Calculated properties

r²SCAN predicts that La3InGe in Fmmm has a cell volume of 1199 Å³, a number of formula units Z of 8 and a volume per atom of 29.98 Å³.
GGA-PBEsol gives Ag2MgGeS4 in C2 a cell volume of 347.8 Å³ and a number of formula units Z of 2.
r²SCAN predicts that cubic copper selenophosphate (Cu₃PSe₄) in P4̄3m, cubic has a cell volume of 164.1 Å³ and a number of formula units Z of 1.
PBEsol+D3(BJ) gives MgSnF6 in P312 a cell volume of 98.76 Å³ and a number of formula units Z of 1.
r2SCAN+rVV10 gives cubic AgCd in Pm3̄m, cubic a cell volume (2 atoms) of 36.66 Å³.
r²SCAN predicts that wurtzite zinc selenide in P6₃mc, hexagonal has a cell volume (Z = 2) of 90.98 Å³.
CHGNet 0.3.0 (machine-learned potential) gives monoclinic Ca₃HfO₈Sr₃ in C2/m, monoclinic a cell volume (Z = 2) of 491.7 Å³ and a volume per atom of 16.39 Å³.
rVV10 gives orthorhombic C₂H₄S₂ in Pna2₁, orthorhombic a cell volume (Z = 4) of 431.0 Å³.
r²SCAN gives ScCrS3 in R-3 a cell volume (hexagonal axes) of 572.4 Å³ and a number of formula units Z of 6.
PET-OMat-S (machine-learned potential) gives monoclinic CoPt₃Si₄ in Cm, monoclinic a cell volume of 461.0 Å³ and a number of atoms in the cell of 32.
HISS predicts that cubic germanium dioxide (GeO₂) in Pa3̄, cubic has a cell volume (Z = 4) of 100.4 Å³.
PET-OMat-S (machine-learned potential) predicts that tetragonal vanadium diantimonide (VSb₂) in I4/mcm, tetragonal has a cell volume of 244.7 Å³, a number of atoms in the cell of 12 and a volume per atom of 20.39 Å³.